Formula & Space group & Functional & Result \\
\hline
NbSBr & F-43m & r2SCAN & electric field gradient (EFG) V$_{zz}$ at niobium nuclei 6.09 ×10²¹ V/m²; asymmetry parameter η of the Nb EFG tensor 0.00; magnitude of e²qQ/h at the Nb site 47.2 MHz; highest Nb NQR frequency 7.86 MHz; electric field gradient (EFG) V$_{zz}$ at sulfur nuclei -1.71 ×10²¹ V/m²; asymmetry parameter η of the S EFG tensor 0.00 \\
AgInCr$_{2}$O$_{8}$·2H$_{2}$O & P-1, no. 2 & r2SCAN & electric field gradient (EFG) V$_{zz}$ at chromium nuclei -0.93 ×10²¹ V/m²; asymmetry parameter η of the Cr EFG tensor 0.70; magnitude of e²qQ/h at the Cr site 3.38 MHz; highest Cr NQR frequency 1.82 MHz \\
In$_{2}$CuAgSe$_{4}$ & I-42m, no. 121 & r2SCAN+rVV10 & electric field gradient (EFG) V$_{zz}$ at indium nuclei 1.17 ×10²¹ V/m²; asymmetry parameter η of the In EFG tensor 0.00; magnitude of e²qQ/h at the In site 21.8 MHz; highest In NQR frequency 3.63 MHz; electric field gradient (EFG) V$_{zz}$ at selenium nuclei -16.8 ×10²¹ V/m²; asymmetry parameter η of the Se EFG tensor 0.66 \\
LaGeF & Cmcm & r2SCAN & electric field gradient (EFG) V$_{zz}$ at lanthanum nuclei -3.75 ×10²¹ V/m²; asymmetry parameter η of the La EFG tensor 0.61; magnitude of e²qQ/h at the La site 18.7 MHz; highest La NQR frequency 3.84 MHz; electric field gradient (EFG) V$_{zz}$ at germanium nuclei -8.56 ×10²¹ V/m²; asymmetry parameter η of the Ge EFG tensor 0.71 \\
Mo$_{2}$GaCsO$_{8}$ & P-3m1, no. 164 & r2SCAN & electric field gradient (EFG) V$_{zz}$ at cesium nuclei -3.27 ×10²¹ V/m²; asymmetry parameter η of the Cs EFG tensor 0.00; magnitude of e²qQ/h at the Cs site 0.271 MHz; highest Cs NQR frequency 0.058 MHz; electric field gradient (EFG) V$_{zz}$ at gallium nuclei -0.24 ×10²¹ V/m²; asymmetry parameter η of the Ga EFG tensor 0.00 \\
RhTa$_{2}$Ti$_{3}$ & Cmmm, no. 65 & r2SCAN & electric field gradient (EFG) V$_{zz}$ at rhodium nuclei -1.73 ×10²¹ V/m²; asymmetry parameter η of the Rh EFG tensor 0.99 \\
Ag$_{2}$SrSiS$_{4}$ & I222, no. 23 & r2SCAN & electric field gradient (EFG) V$_{zz}$ at silicon nuclei 0.65 ×10²¹ V/m²; asymmetry parameter η of the Si EFG tensor 0.02; electric field gradient (EFG) V$_{zz}$ at sulfur nuclei 9.18 ×10²¹ V/m²; asymmetry parameter η of the S EFG tensor 0.72; magnitude of e²qQ/h at the S site 15.4 MHz; highest S NQR frequency 8.34 MHz \\
Al$_{3}$Zr$_{12}$Hf & P4/mmm, no. 123 & r2SCAN & electric field gradient (EFG) V$_{zz}$ at hafnium nuclei -9.53 ×10²¹ V/m²; asymmetry parameter η of the Hf EFG tensor 0.00; magnitude of e²qQ/h at the Hf site 777 MHz; highest Hf NQR frequency 166 MHz \\
Ho2(CO3)3 & I213 & r2SCAN & electric field gradient (EFG) V$_{zz}$ at carbon nuclei 2.95 ×10²¹ V/m²; asymmetry parameter η of the C EFG tensor 0.16 \\
Tl2AuTaS4 & Fddd & r2SCAN+rVV10 & electric field gradient (EFG) V$_{zz}$ at thallium nuclei -3.39 ×10²¹ V/m²; asymmetry parameter η of the Tl EFG tensor 0.98; electric field gradient (EFG) V$_{zz}$ at tantalum nuclei -1.55 ×10²¹ V/m²; magnitude of e²qQ/h at the Ta site 119 MHz \\
BaAg3In4 & P4/mmm & r2SCAN & electric field gradient (EFG) V$_{zz}$ at barium nuclei 5.33 ×10²¹ V/m²; asymmetry parameter η of the Ba EFG tensor 0.00; magnitude of e²qQ/h at the Ba site 30.4 MHz; highest Ba NQR frequency 15.2 MHz; electric field gradient (EFG) V$_{zz}$ at indium nuclei -5.43 ×10²¹ V/m²; asymmetry parameter η of the In EFG tensor 0.99 \\
Ni$_{2}$Zr$_{4}$S & C2/m, no. 12 & r2SCAN & electric field gradient (EFG) V$_{zz}$ at nickel nuclei 6.64 ×10²¹ V/m²; asymmetry parameter η of the Ni EFG tensor 0.80; magnitude of e²qQ/h at the Ni site 26.0 MHz; highest Ni NQR frequency 14.3 MHz; electric field gradient (EFG) V$_{zz}$ at sulfur nuclei -1.13 ×10²¹ V/m²; asymmetry parameter η of the S EFG tensor 0.91 \\